Calculated properties

[PBE] HfHgNSb (space group P3m1, #156) (remark: doubtful): unit cell volume = 102.1 Å³, number of atoms in the cell = 4
[PET-MAD-S 1.6 (machine-learned potential)] CdTe2Zn (space group P3m1, #156): cell volume V = 127.0 Å³, number of atoms in the cell = 4, volume per atom = 31.75 Å³
[r²SCAN+U] BaKLaO9ReTi2 (space group P4mm, #99): unit cell volume (Z = 1) = 185.4 Å³
[r2SCAN] Ca3Hf2O7 (space group Cmc2_1, #36): unit cell volume = 638.4 Å³, number of atoms in the cell = 48
[r2SCAN] Lu5Pt2Sn (space group I4/mcm, #140): cell volume V (32 atoms) = 763.8 Å³
[PBEsol] CoHfNiRu (space group F-43m, #216): cell volume (Z = 4) = 218.9 Å³
[PET-OMat-S (machine-learned potential)] Ca4PdPt2 (space group R-3m, #166): unit-cell volume (hexagonal axes, Z = 3) = 514.4 Å³
[HSE06+D3(BJ)] La2In2Se5S (space group Cm): unit cell volume (20 atoms) = 571.9 Å³
[LDA] Ag2F6KRh (space group R-3, #148): conventional cell volume (hexagonal axes, Z = 3) = 424.4 Å³, volume per atom = 14.15 Å³
[LDA] wurtzite zinc telluride (space group P6_3mc, #186): unit cell volume = 111.4 Å³, number of formula units Z = 2
[PET-OMAD-S (machine-learned potential)] AlAs2In (space group P3m1, #156): cell volume = 407.6 Å³, number of formula units Z = 4
[r2SCAN] AlCuNi14 (space group Amm2, #38): unit cell volume (Z = 2) = 342.4 Å³
[LDA] defect chalcopyrite ZnGa2Te4 (space group I-4): unit cell volume (14 atoms) = 398.1 Å³
[LDA] AgH2Li (space group R-3m, #166): unit-cell volume (hexagonal axes, 12 atoms) = 105.8 Å³, volume per atom = 8.816 Å³
[SG4] AuIn8Sc2 (space group P4/mmm, #123): unit cell volume (11 atoms) = 248.0 Å³, volume per atom = 22.54 Å³
[r2SCAN] Nb6NiW5 (space group Immm, #71): cell volume (24 atoms) = 395.8 Å³
[r2SCAN] BiPt2SbSc2 (space group P-4m2, #115): unit-cell volume (Z = 1) = 132.5 Å³
[HSE06+D3(BJ)] S2Se3TeV3 (space group Cm, #8): cell volume V = 336.4 Å³, number of formula units Z = 2
[r2SCAN] RbAlF4 (rubidium tetrafluoroaluminate) (space group P4/mmm, #123): unit cell volume (Z = 1) = 84.42 Å³
[PBEsol] AlAs8In7 (space group F-43m, #216): volume of the conventional unit cell = 1758 Å³, number of formula units Z = 4, volume per atom = 27.47 Å³
[r²SCAN+D3(BJ)] C4GeSi3 (space group Pmm2, #25): conventional cell volume = 84.87 Å³, number of formula units Z = 1
[GFN1-xTB (tight binding)] WMoS2Se2 (space group P-6m2) (remark: doubtful: it relaxed to a cell whose proportions differ from the given one's by over 8%): unit cell volume = 109.0 Å³, number of formula units Z = 1
[MACE-MPA-0 (machine-learned potential)] Ge2HfO8Zr (space group Pm, #6): volume of the conventional unit cell = 140.0 Å³, number of formula units Z = 1
[r2SCAN] TaTe6Zr (space group P-1, #2): cell volume = 469.8 Å³, number of formula units Z = 2
[MACE-MPA-0 (machine-learned potential)] rhombohedral silver bismuth selenide (space group R-3m, #166): conventional cell volume (hexagonal axes, 12 atoms) = 303.8 Å³
[r2SCAN] SiC (silicon carbide) (space group P3m1, #156): volume of the conventional unit cell = 85.24 Å³, number of atoms in the cell = 8
[r2SCAN] La2MgO6Pb (space group R-3, #148): cell volume (hexagonal axes) = 407.3 Å³, number of atoms in the cell = 30, volume per atom = 13.58 Å³
[r2SCAN] HfMoSi2 (space group Pmm2, #25): unit cell volume = 64.16 Å³, number of atoms in the cell = 4
[r²SCAN+D3(BJ)] C4N6 (space group Cmce, #64): unit cell volume (Z = 4) = 544.0 Å³
[PET-MAD-S 1.6 (machine-learned potential)] Au3LaSr (space group Cmcm, #63): volume of the unit cell (20 atoms) = 536.2 Å³, volume per atom = 26.81 Å³
[MACE-MPA-0+D3(BJ) (machine-learned potential)] AlCu2InO4 (space group P-3m1, #164): conventional cell volume = 95.58 Å³, number of atoms in the cell = 8
[r²SCAN+D3(BJ)] Al5P2As3 (space group I-4m2): unit-cell volume = 432.7 Å³, number of formula units Z = 2